First-principles data

At the r²SCAN, for the best-conducting or the mean polarisation level, Ta2Ni3Si [P6_3/mmc, hexagonal] (remark: above a zero of ε1 at 1.88 eV that is too damped to count) shows a lowest plasmon energy for the most conductive or the average polarisation of 21.59 eV.